1. GeSi₄C₂ [Cm], aluminum replacing silicon (site 5 of 8), substituted fraction x = 1/24: r2SCAN+SOC (remark: doubtful: it includes the strain energy of another functional's geometry) substitution energy 0.78 eV
2. copper cadmium gallium telluride (CuCd₂GaTe₄) [I-42m], aluminum replacing cadmium, substituted fraction x = 1/8: vdW-DF2 (remark: doubtful: it includes the strain energy of another functional's geometry) substitution energy -0.10 eV
3. tantalum sulfide (TaS₂) [R-3m], fluorine replacing sulfur (site 1 of 2), substituted fraction x = 1/16: DFT-r2SCAN (remark: doubtful: it includes the strain energy of another functional's geometry) substitution energy -1.99 eV
4. titanium zinc indium oxide (Ti₄ZnInO₂) [P-6m2], manganese replacing titanium (site 1 of 2), substituted fraction x = 1/16: DFT-r2SCAN substitution energy 1.31 eV
5. Ru-Co-Ag-Al compound Ru₃CoAgAl₅ [Cm], palladium replacing ruthenium (next to 1 Ag, 7 Al, 2 Co and 4 Ru), substituted fraction x = 1/9: DFT-HSE06 (remark: doubtful: it includes the strain energy of another functional's geometry) substitution energy 0.29 eV
6. NbVMo6 [P4/mmm], Re substituting for Mo (site 2 of 3), 1 in 24: AM05 (remark: doubtful: it includes the strain energy of another functional's geometry) substitution energy -0.21 eV
7. scandium titanium tin nitride (Sc₂TiSnN) [P4/mmm], phosphorus replacing nitrogen, substituted fraction x = 1/6: DFT-HSE06 substitution energy 2.00 eV
8. A15 Nb₃Ir, tantalum replacing niobium, substituted fraction x = 1/24: PET-OMat-S (machine-learned potential) substitution energy -0.07 eV
9. scandium indium bismuth oxide (Sc₄InBiO) [P2₁/m], antimony replacing scandium (site 1 of 3), substituted fraction x = 1/16: DFT-PBEsol substitution energy 1.27 eV
10. K₂TeS₃ [P2₁/c], niobium replacing tellurium, substituted fraction x = 1/4: DFT-r2SCAN substitution energy -2.85 eV
11. α-Pt₂Si, manganese replacing platinum, substituted fraction x = 1/16: DFT-r2SCAN substitution energy 1.26 eV
12. Nb13Rh3 [Amm2], Ag substituting for Rh (next to 12 Nb and 2 Rh), 1 in 6: r2SCAN+SOC (remark: doubtful: it includes the strain energy of another functional's geometry) substitution energy 1.74 eV
13. Ca-Au-In compound CaAu₂In [P6₃/mmc], gallium replacing indium, substituted fraction x = 1/8: BEEF-vdW substitution energy 0.08 eV
14. 2H-SnS₂ [P-3m1], nickel replacing tin, substituted fraction x = 1/9: DFT (LDA) (remark: doubtful: it includes the strain energy of another functional's geometry) substitution energy 1.04 eV
15. Au-Ag-Sn compound AuAg₂Sn [I-4m2], platinum replacing silver (site 1 of 2), substituted fraction x = 1/16: PET-OMat-S (machine-learned potential) substitution energy -0.38 eV
16. CaBiS₂Cl [C2/m], germanium replacing bismuth, substituted fraction x = 1/6: TM (remark: doubtful: it includes the strain energy of another functional's geometry) substitution energy 1.22 eV